Simulation summary

Mg/ZnS (110)
functional: r2SCAN with HSE06 band edges
remark: this method failed a lab check: a barrier's change between two contacts on one III–V crystal; this method failed a lab check: a barrier's change between two nitrides or other such compounds on Si or Ge
electron barrier: 1.18 eV
hole barrier: 2.18 eV
measured: Mg on ZnS: Schottky barrier for electrons 0.82 eV (300 K, vacuum cleaved, photoresponse)

Ag₄SiGeTe₆ (Cm)
functional: r²SCAN
mean distance from the Te site to its first shell of neighbours: 2.683 Å

příbramite (CuSbSe₂), Sbᵢ defect, in the growth limit that most favours this defect
functional: r2SCAN+rVV10 with HSE06 band edges
remark: further charges may be stable
formation energy with Fermi level at valence band top (charge +3): 0.33 eV
formation energy with Fermi level at valence band top (charge +1): 1.30 eV

BiCuO₂ (C2/m)
functional: r2SCAN + spin-orbit coupling
remark: The undoped crystal's own electrons and holes change the coefficient by 10 μV/K or more up to 10¹⁹ per cm³ at 900 K, and the second set's often at heavier doping and lower temperature too. Those values, of which some even have their sign reversed, hang on the gap, and on giving electrons and holes the same relaxation time. r2SCAN usually makes a gap too narrow. HSE06 gives these bands a gap of 1.86 eV
undoped Seebeck coefficient (best conducting, 600 K): -634 μV/K
undoped Seebeck coefficient (best conducting, 900 K): -443 μV/K
undoped Seebeck coefficient (second, 600 K): -744 μV/K
undoped Seebeck coefficient (second, 900 K): -508 μV/K
undoped Seebeck coefficient (third, 600 K): -546 μV/K
undoped Seebeck coefficient (third, 900 K): -394 μV/K